At the SevenNet-l3i5 (machine-learned potential) level, Pb2IrBiO6 (R-3, no. 148) shows a unit cell volume (hexagonal axes) of 447.4 Å³ and a number of formula units Z of 3.

According to r²SCAN, HfTcB2 (Pnma, no. 62) has a volume of the conventional unit cell of 182.4 Å³, a number of atoms in the cell of 16 and a volume per atom of 11.40 Å³.

At the r2SCAN+rVV10 level, (I2)(AsF6) (C2/m) shows a unit cell volume (36 atoms) of 682.2 Å³.

At the PBE level, Ba2PbTiO6 (P4mm) shows a volume of the unit cell of 149.1 Å³ and a number of atoms in the cell of 10.